DFT results

When V2O3F (C2, #5) is calculated with HSE, the sizes of the largest moments within atomic spheres (V) is 1.50 μB.

When Ca3Fe2O5Cl2 (I4/mmm, #139) is calculated with HSE, the sizes of the largest moments within atomic spheres (Fe) is 3.81 μB.

We ran HSE on Ca8ZnCo3Si8O28 (P-4) and found that its sizes of the largest moments within atomic spheres (Co) is 2.51 μB.

We ran HSE on Fe7O8 (P-1, #2) and found that its sizes of the largest moments within atomic spheres (Fe) is 4.02 μB and its sizes of the largest moments within atomic spheres (O) is 0.10 μB.

When PdPaBr6 (C2/m, #12) is calculated with HSE, the sizes of the largest moments within atomic spheres (Pd) is 0.66 μB.

When K2RhS2 (Immm) is calculated with HSE, the sizes of the largest moments within atomic spheres (Rh) is 0.63 μB.

When NiInHfS3 (P-1, #2) is calculated with HSE, the sizes of the largest moments within atomic spheres (Ni) is 0.90 μB.

When calcite-type vanadium(III) borate is calculated with HSE, the sizes of the largest moments within atomic spheres (V) is 1.60 μB.

We ran HSE on Rb2TlMn2Cl7 (I4/mmm, #139) and found that its sizes of the largest moments within atomic spheres (Mn) is 4.44 μB.

We ran HSE on usovite-type Ba2CaMnFe2F14 and found that its sizes of the largest moments within atomic spheres (Mn) is 4.18 μB, its sizes of the largest moments within atomic spheres (Fe) is 4.09 μB and its sizes of the largest moments within atomic spheres (F) is 0.11 μB.

When RbBiMn2Cl8 (P-1) is calculated with HSE, the sizes of the largest moments within atomic spheres (Mn) is 4.41 μB.

When NiPdNpO6 (P-31c, #163) is calculated with HSE, the sizes of the largest moments within atomic spheres (Ni) is 1.72 μB and the sizes of the largest moments within atomic spheres (Np) is 1.09 μB.